DFT results

According to DFT-LDA, B3AlN4 (Amm2, no. 38) has a conventional cell volume of 109.3 Å³, a number of formula units Z of 2 and a volume per atom of 6.833 Å³. According to HSE06 hybrid DFT, Zn2BeTe3 (Imm2, no. 44) has a cell volume V of 319.3 Å³ and a number of atoms in the cell of 12.